First-principles data

| Crystal | Space group | System | Theory | Remark | Net magnetic moment [μB per atom] |
|---|---|---|---|---|---|
| Ag5In2O6 | P-31m | - | DFT-r2SCAN | - | 0.00 |
| YAlTeO6 | P-31c | - | DFT-r2SCAN | - | 0.00 |
| CsEuAg2Te4 | P4mm | - | r²SCAN+rVV10 | - | 0.83 |
| Ni7Be | Fm-3m | - | DFT-r2SCAN | - | 0.53 |
| LuTa7O19 | P-6c2 | - | DFT-HSE06 | - | 0.00 |
| BaMn2Sb2 | I4/mmm | - | rev-vdW-DF2 | in its own antiferromagnetic order | 0.00 |
| Co4Al3Ge | Pmmm | -1% uniaxial strain along [001] | TASK | - | 0.21 |
| Pb2O3 | P21/c | - | DFT-r2SCAN | - | 0.00 |
| AgCo4Ni3 | P3m1 | (0001)-plane biaxial strain: -0.75% | DFT-HSE06 | doubtful: the run may have ended in a false, metastable or unconverged electronic or spin state | 1.31 |
| Y2MnO4(AsO4) | I-4m2 | - | DFT-r2SCAN | - | 0.00 |
| HfZrCo2Pt2Zn2 | P-4m2 | lattice parameters set to HfZrCo2Ni2Zn2 values | DFT-HSE06 | - | 0.25 |
| Ag2ZnSnTe3S | Cm | - | r²SCAN+rVV10 | - | 0.00 |
| Ga2N | C2221 | - | DFT-r2SCAN | - | 0.00 |
| Sc16NiGa6Al9 | Fm-3m | - | DFT-r2SCAN | - | 0.00 |
| TaVGeC | P63mc | - | DFT-r2SCAN | - | 0.00 |
| Sr2Si5N8 | Pmn21 | - | r²SCAN+rVV10 | - | 0.00 |
| Sc3CrO6 | R-3 | - | DFT (LDA) | in its own antiferromagnetic order | 0.00 |
| Pb4MnSe2Te3 | I4mm | +2.4% equibiaxial strain in (001), other strain components zero | WC | not the ground state | 0.50 |
| C14H14CoO7 | C2/c | - | r²SCAN+rVV10 | - | 0.00 |
| Al2SbP | I-42d | - | HSE06+D3 | - | 0.00 |
| PdCr2O6 | Pnnm | - | r²SCAN+U | - | 0.00 |
| Y3FeSi3 | C2/m | - | DFT-r2SCAN | - | 0.00 |
| LiMgAs | F-43m | - | DFT-r2SCAN | - | 0.00 |
| EuZnGeS4 | Fddd | - | RPBE | in its own antiferromagnetic order | 0.00 |
| Ba2Co3IrAs4 | C222 | - | DFT-HSE06 | - | 0.49 |
| Ce6WO12 | R-3 | - | r²SCAN+U | - | 0.32 |
| Ba3Zr2MoO9 | C2/m | - | r²SCAN+U | - | 0.00 |
| FeTiWO6 | P42nm | - | r²SCAN+U | - | 0.00 |
| SrZrGe2O7 | C2 | - | r²SCAN+rVV10 | - | 0.00 |
| NiGa2Se4 | P1 | - | DFT-r2SCAN | - | 0.00 |
| La3Sb2S | P-3m1 | - | r²SCAN+rVV10 | - | 0.00 |
| WCrNi6 | Pmm2 | -2% axial strain in the [010] direction | DFT-PBEsol | - | 0.00 |